Calculated properties

[r²SCAN] orthorhombic gold antimonide (Au3Sb) [Pnma]: mean imaginary part of the interband dielectric function from 800 to 2500 nm = 69
[r2SCAN+rVV10] rhombohedral bismuth selenide (Bi8Se9) [R-3m]: bulk modulus B_0 = 35 GPa
[r2SCAN's bands fitted to HSE06's (with spin-orbit coupling)] orthorhombic LaGaOSe2 [Pca2_1]: HSE06+SOC band gap of the bands used = 2.46 eV
[r2SCAN+rVV10 and r2SCAN] Cd2SeS [I-42d]: stiffness matrix element C11 = 69.5 GPa, stiffness matrix element C12 = 53.2 GPa, stiffness matrix element C13 = 53.2 GPa, stiffness matrix element C33 = 69.4 GPa, stiffness matrix element C44 = 23.2 GPa, stiffness matrix element C66 = 22.8 GPa